{"compound": "CuCoSeCl", "space_group": "I2_12_12_1, #24", "method": "r2SCAN", "total magnetic moment [μB per formula unit]": 0.00}